First-principles data

With PET-MAD-S 1.6 (machine-learned potential), we obtain for V6AlSiC4 (No. 187) a unit cell volume (12 atoms) of 128.2 Å³.

Calculations on KAgPaTe3 (No. 63) with r²SCAN+rVV10 yield a unit cell volume of 791.0 Å³ and a number of formula units Z of 4.

With DFT (PBEsol), we obtain for KAuS2 (No. 127) a unit cell volume of 193.8 Å³ and a number of formula units Z of 2.

With DFT (PBEsol), we obtain for ZnHfBi (No. 129) a unit cell volume (6 atoms) of 130.1 Å³.